First-principles data

LaAcMgO4 (Cmcm)
functional: r2SCAN
electron mass (along a): 0.49 m_e
electron mass (along c): 0.49 m_e
electron mass (along b): 0.76 m_e